HgNpSnBr$_6$ [P312] was studied in r²SCAN+rVV10, where its net spin moment equals 0.3 μB/atom. Within r²SCAN+rVV10, KRh$_6$Ga$_4$Te$_2$ [P4/mmm] (remark: the magnetic order is undecided) is found to have a net spin moment of 0.0 μB/atom. Within BLYP, tongbaite (Cr$_3$C$_2$) is found to have a net spin moment of 0.0 μB/atom. FePd$_3$Au [Cmcm] was studied in HSE06, where its net spin moment equals 0.9 μB/atom.